* NbAg4Zn5 (space group P4/mmm): r2SCAN meta-GGA Nb 4d PDOS per atom integrated over occupied states 4.8, band center ε_4d − EF of occupied Nb states -1.98 eV, Ag 4d PDOS per atom integrated over occupied states 9.9, band center ε_4d − EF of occupied Ag states -5.37 eV, Zn 3d PDOS per atom integrated over occupied states 10, band center ε_3d − EF of occupied Zn states -7.70 eV
* orthorhombic CsNaNbOF₅ (space group Pbcn): r2SCAN meta-GGA Cs 5p PDOS per atom integrated over occupied states 6.0, centre of gravity of the occupied Cs 5p states with respect to the top of the valence band -4.68 eV, Nb 4d PDOS per atom integrated over occupied states 2.3, centre of gravity of the occupied Nb 4d states with respect to the top of the valence band -2.95 eV, O 2p PDOS per atom integrated over occupied states 4.7, centre of gravity of the occupied O 2p states with respect to the top of the valence band -0.39 eV
* Rh2Zn (space group C2/m): r2SCAN meta-GGA Rh 4d PDOS per atom integrated over occupied states 8.4, band center ε_4d − EF of occupied Rh states -2.72 eV, Zn 3d PDOS per atom integrated over occupied states 10, band center ε_3d − EF of occupied Zn states -7.16 eV
* hexagonal Sc₇Pt₃ (space group P6₃mc): r2SCAN meta-GGA Sc 3d PDOS per atom integrated over occupied states 1.8, band center ε_3d − EF of occupied Sc states -1.78 eV, Pt 5d PDOS per atom integrated over occupied states 9.0, band center ε_5d − EF of occupied Pt states -4.00 eV